Calculated properties

K2NiF4-type Ca2GeO4 [I4/mmm, no. 139], +0.75% biaxial strain in the (100) plane / PBEsol / orientationally averaged effective hole mass (harmonic average): 1.231 m0 / 50th-percentile optical transition energy: 8.788 eV / strain energy Es: 1.127 meV per atom / mean biaxial stress (tension positive): 2.359 GPa
Ru4ZrMg [F-43m, no. 216], on the lattice of MgZrFe4 / HSE06 / lowest zone-center optical phonon frequency (negative if imaginary): 54.16 1/cm